Computed values

Compound & Symmetry & Method & Result \\
\hline
hexagonal Ge3 Mn2 Ti3 & P6$_{3}$/mcm, hexagonal & r²SCAN & avg. Bader vol. (Ti) 12.3 Å³; avg. Bader vol. (Mn) 11.9 Å³; avg. Bader vol. (Ge) 20.3 Å³ \\
monoclinic Ge1 Ni1 Sr1 & C2/m, monoclinic & r²SCAN & avg. Bader vol. (Sr) 20.5 Å³; avg. Bader vol. (Ni) 18.4 Å³; avg. Bader vol. (Ge) 29.0 Å³ \\
tetragonal Mo1 Pt1 Ta6 & I4/mmm, tetragonal & r²SCAN & avg. Bader vol. (Ta) 16.4 Å³; avg. Bader vol. (Mo) 17.8 Å³; avg. Bader vol. (Pt) 21.8 Å³ \\
BaMg4Zn & Pmma & r²SCAN & avg. Bader vol. (Ba) 33.0 Å³; avg. Bader vol. (Mg) 19.3 Å³; avg. Bader vol. (Zn) 53.2 Å³ \\
tetragonal Au1 Bi1 Nb1 & I4/mmm, tetragonal & r²SCAN & avg. Bader vol. (Nb) 16.1 Å³; avg. Bader vol. (Au) 23.3 Å³; avg. Bader vol. (Bi) 26.5 Å³ \\
PtBi5 & Cm & r2SCAN+rVV10 & avg. Bader vol. (Pt) 24.1 Å³; avg. Bader vol. (Bi) 30.5 Å³ \\
Ba2Ni2Zn & Immm & r²SCAN & avg. Bader vol. (Ba) 29.2 Å³; avg. Bader vol. (Ni) 23.5 Å³; avg. Bader vol. (Zn) 22.1 Å³ \\
orthorhombic Fe3 Ni4 Pd1 & Pmma, orthorhombic & r²SCAN & avg. Bader vol. (Fe) 10.7 Å³; avg. Bader vol. (Ni) 11.5 Å³; avg. Bader vol. (Pd) 14.9 Å³ \\
tetragonal Fe1 Hf4 Ni1 & I422, tetragonal & r²SCAN & avg. Bader vol. (Hf) 17.6 Å³; avg. Bader vol. (Fe) 19.2 Å³; avg. Bader vol. (Ni) 18.8 Å³ \\
tetragonal Au7 Ca2 Ge1 & P$\bar{4}$m2, tetragonal & r²SCAN & avg. Bader vol. (Ca) 13.9 Å³; avg. Bader vol. (Au) 23.6 Å³; avg. Bader vol. (Ge) 17.7 Å³ \\
orthorhombic Si2 Sn2 Sr3 & Immm, orthorhombic & r²SCAN & avg. Bader vol. (Sr) 21.6 Å³; avg. Bader vol. (Sn) 42.3 Å³; avg. Bader vol. (Si) 29.2 Å³ \\
trigonal Ba1 Ca1 Co1 F6 & P$\bar{3}$1c, trigonal & r2SCAN+U & avg. Bader vol. (Ba) 26.6 Å³; avg. Bader vol. (Ca) 11.7 Å³; avg. Bader vol. (Co) 9.3 Å³; avg. Bader vol. (F) 17.2 Å³ \\
Mg2ZrIn3 & Cmmm & r²SCAN & avg. Bader vol. (Mg) 7.2 Å³; avg. Bader vol. (Zr) 20.6 Å³; avg. Bader vol. (In) 31.8 Å³ \\
cubic Ir1 Rh1 Si1 & F$\bar{4}$3m, cubic & r²SCAN & avg. Bader vol. (Rh) 16.3 Å³; avg. Bader vol. (Ir) 20.0 Å³; avg. Bader vol. (Si) 7.4 Å³ \\
orthorhombic In2 Pd1 Sc1 & Cmcm, orthorhombic & r²SCAN & avg. Bader vol. (Sc) 13.2 Å³; avg. Bader vol. (Pd) 23.1 Å³; avg. Bader vol. (In) 22.9 Å³ \\
tetragonal Cr1 O6 Ta1 Zr1 & P4$_{2}$nm, tetragonal & r2SCAN+U & avg. Bader vol. (Cr) 7.9 Å³; avg. Bader vol. (Zr) 10.0 Å³; avg. Bader vol. (Ta) 9.0 Å³; avg. Bader vol. (O) 12.8 Å³ \\